Simulation summary

Within r2SCAN, MnFe2NiN (space group P4/mmm) is found to have a magnetic moment at the Mn site of 3.08 μ_B, a magnetic moment at the Fe site of 2.63 μ_B and a magnetic moment at the Ni site of 0.84 μ_B.
Within r2SCAN with HSE06 band edges, a Co_{Zn} center in ZnTaO3F (space group P-1) (optimal growth conditions for forming the defect) (remark: further charges may be stable) is found to have a charge-state -3 formation energy (E_F at the VB maximum) of 16.92 eV.
Within r2SCAN+rVV10, Bi2SeCl2 (space group C2/m) is found to have a V_zz(Se) of 7.33 ×10²¹ V/m² and an EFG asymmetry parameter η at the Se site of 0.54.
IrTe2 (space group C2/m) was studied in r2SCAN, where its formation enthalpy equals -0.34 eV per atom.
Within PBEsol, rutile MgF2 (under +3% shear between [001] and [110]) is found to have an E(ε) − E(0) of 1.631 meV/atom and a τ_shear of 1.589 GPa.
A C_{O} center in Mg3TeO6 (space group R-3) (Wyckoff position 18f (0.03, 0.2, 0.4)) was studied in r2SCAN with HSE06 band edges (remark: further charges may be stable), where its zero-phonon line (ZPL) for electron capture at q = +2 equals 2.59 eV and its classical ΔE_b for nonradiative electron capture at charge +2 equals 0.01 eV.
Mg2LiY (space group P4/mmm) (superlattice, 1/1 stacking) was studied in HSE06, where its Debye temperature (elastic) equals 311.2 K.
Pb4SnSe5 (space group R-3m) was studied in r2SCAN+rVV10, where its formation enthalpy equals -0.62 eV per atom.
Sc6SiTe3Se2 (space group C2/m) was studied in r2SCAN, where its absorptive part of the interband relative permittivity at 3 eV equals 6.9 and its absorptive part of the interband relative permittivity at 5 eV equals 8.0.
BiMn(BO3)2 (space group P-1) was studied in r2SCAN+U, where its bulk modulus K equals 147 GPa.
Within r2SCAN+U, BaCo3(P2O7)2 (space group P21/c) is found to have a modulus of rigidity (G) of 46.4 GPa, a Young modulus of 119 GPa, a Poisson ratio (ν) of 0.28, a volumetric mass density of 4.13 g/cm³, a modulus of hydrostatic compression of 89.7 GPa and an A^U of 0.25.
SnPtS4 (space group P-3m1) was studied in SevenNet-0+D3(BJ) (machine-learned potential) (remark: without LO-TO splitting), where its highest-frequency Γ mode without LO–TO splitting equals 303 1/cm.
Within r2SCAN, Sc3In7 (space group C2/m) is found to have a modulus of rigidity (G) of 36.7 GPa, a Young modulus of 93.1 GPa, a Poisson ratio (ν) of 0.27, a volumetric mass density of 6.87 g/cm³, a modulus of hydrostatic compression of 67.3 GPa and an A^U of 0.10.
The Al_{Si}–Mg_{Si} pair in 4H-SiC was studied in HSE06 (remark: another spin is within 0.1 eV), where its total magnetization for charge state q = 0 equals 3 μ_B and its total magnetization for charge state q = -1 equals 2 μ_B.
The P_{C}–Sn_{C} pair in cubic diamond (C) was studied in HSE06 (remark: P_C–Sn_C(-1) may not be converged), where its trap level E_t − E_v (-1/+1) equals 4.21 eV and its trap depth E_c − E_t (-1/+1) equals 1.09 eV.
ordered Rb0.5Na0.5N2 (space group I41/amd) was studied in r2SCAN, where its unscreened plasma frequency equals 2.00 eV, its Fermi velocity v_F (rms) equals 2.85 ×10⁵ m/s, its ρ·λ equals 39.2 ×10⁻¹⁶ Ω m², its minimum plasma energy ħω_p equals 1.15 eV, its maximum Drude plasma frequency equals 2.31 eV and its resistivity–mean free path product along the best axis equals 30.0 ×10⁻¹⁶ Ω m².
FeRh4 (space group C2/m) was studied in r2SCAN, where its cell volume per atom equals 13.5 Å^3/atom.
Within r2SCAN, Zn7V3O12(SO4)(OH)3 (space group P63mc) is found to have a modulus of rigidity (G) of 31.9 GPa, a Young modulus of 86.7 GPa, a Poisson ratio (ν) of 0.36, a volumetric mass density of 4.34 g/cm³, a modulus of hydrostatic compression of 102 GPa and an A^U of 0.36.
Within strained cells' levels (r2SCAN, without spin-orbit coupling), ZnInAsTe (space group R3m) is found to have an electron deformation potential of 6.3 eV.
Within r2SCAN, Ba(SCN)Cl (space group P21/m) is found to have a modulus of rigidity (G) of 13.6 GPa, a Young modulus of 35.4 GPa, a Poisson ratio (ν) of 0.30, a volumetric mass density of 3.26 g/cm³, a modulus of hydrostatic compression of 27.6 GPa and an A^U of 0.96.
Cs2SrP2O6 (space group R-3m) was studied in r2SCAN, where its modulus of rigidity (G) equals 32.1 GPa, its Young modulus equals 82.2 GPa, its Poisson ratio (ν) equals 0.28, its volumetric mass density equals 4.37 g/cm³, its modulus of hydrostatic compression equals 61.4 GPa and its A^U equals 0.40.
BaScO3 (space group Pm-3m) was studied in r2SCAN, where its net magnetic moment μ equals 0.20 μB/atom.
Within r2SCAN, CaSc3Au4 (space group R-3m) is found to have a ρλ figure of merit along the worst transport axis of 17.7 ×10⁻¹⁶ Ω m².
Within r2SCAN+U, V2(SO4)3 (space group C2/c) (at a temperature of 300 K) is found to have a C_V of 2.23 MJ/(m³ K).
Within r2SCAN, Ti4Ta3N8 (space group P-1) is found to have a formation enthalpy of -1.61 eV per atom.
Within r2SCAN, Sc6NiIn2 (space group P-62m) is found to have a second-order elastic constant C11 of 120 GPa, a second-order elastic constant C12 of 54.5 GPa, a second-order elastic constant C13 of 48.1 GPa, a second-order elastic constant C33 of 114 GPa and a second-order elastic constant C44 of 49.6 GPa.
Sr2Pd3CuZn4 (space group P-4m2) was studied in r2SCAN, where its density of states at the Fermi level equals 0.36 per eV per atom.
Within r2SCAN, SrCu3Ga2 (space group P6/mmm) is found to have a CIELAB lightness of 81, an a* value of 2, a CIELAB b* of 1 and a C* value in CIELAB color space of 3.
Within r2SCAN, Fe6RhPd5 (space group Immm) is found to have a NN Fe–Rh separation of 2.63 Å and a NN Fe–Pd separation of 2.65 Å.
TiRhAs (space group Pnma) was studied in r2SCAN, where its NN Rh–As separation equals 2.42 Å and its NN Ti–As separation equals 2.64 Å.
P-type carriers in CuIn3P2Te2 (space group P-4m2) was studied in HSE06 + spin-orbit coupling, where its Seebeck coefficient at 900 K and a carrier concentration of 1e+18 cm⁻³ equals 374 μV/K, its Seebeck coefficient at 900 K and a carrier concentration of 1e+19 cm⁻³ equals 415 μV/K, its Seebeck coefficient at 900 K and a carrier concentration of 1e+20 cm⁻³ equals 243 μV/K and its Seebeck coefficient at 900 K and a carrier concentration of 1e+21 cm⁻³ equals 108 μV/K.
ZrTa2S6 (space group C2/m) was studied in a learned potential, on a structure that the potential relaxed and DFT didn't, where its mean atomic volume of the structure optimised with a machine-learned potential and not with DFT equals 19.92 Å^3/atom, its E_f (MLIP energy and geometry, not DFT-relaxed) equals -1.327 eV per atom and its ML-potential decomposition energy (negative if stable, structure relaxed by the potential and not by DFT) equals 47 meV/atom.